Calculated properties

## AgCe3GeS7 (P6_3, #173)
r²SCAN results
V_zz(Ag): 16.0 ×10²¹ V/m²
Ag-site field-gradient asymmetry parameter: 0.00
V_zz(Ge): -2.24 ×10²¹ V/m²
Ge-site field-gradient asymmetry parameter: 0.00
magnitude of the Ge quadrupole coupling constant: 10.6 MHz
position of the highest-frequency peak in the germanium NQR spectrum: 1.77 MHz

## Br6K3Rb2Tl (C2/m, #12)
r2SCAN+rVV10 results
average volume per atom: 36.8 Å³/atom

## ZnAl4As4Se (R3m), holes
r2SCAN + spin-orbit coupling results
S (900 K, doping 1e+18 cm⁻³): 634 μV K⁻¹
S (900 K, doping 1e+19 cm⁻³): 438 μV K⁻¹
S (900 K, doping 1e+20 cm⁻³): 253 μV K⁻¹
S (900 K, doping 1e+21 cm⁻³): 116 μV K⁻¹

## NOScV (P4/mmm, #123)
r²SCAN results
average volume per atom: 10.5 Å³/atom

## O8SrTa4 (R3m, #160)
r²SCAN results
Q_LSP (−ε′/ε″) at 555 nm: 0.23
reflectance at 555 nm: 41 %
reflectance difference between polarizations at 555 nm: 43 points

## RaNb2F11 (Ibam)
r²SCAN results
magnetic moment on the niobium atom: 0.24 μ_B

## Ni2Pt3Ti4 (C2/m, #12)
r²SCAN results
V_zz(Ni): 2.00 ×10²¹ V/m²
Ni-site field-gradient asymmetry parameter: 0.10
magnitude of the Ni quadrupole coupling constant: 7.82 MHz
position of the highest-frequency peak in the nickel NQR spectrum: 3.92 MHz

## Ag6CuPd2 (C2/m, #12)
r²SCAN results
intraband plasma frequency: 7.00 eV
square root of the mean-square Fermi velocity: 10.2 ×10⁵ m/s
bulk resistivity × electron mean free path: 10.5 ×10⁻¹⁶ Ω m²
ħω_p,min: 6.89 eV
Drude plasma energy (maximum over directions): 7.10 eV
product of resistivity and electron mean free path along the most favourable axis: 9.97 ×10⁻¹⁶ Ω m²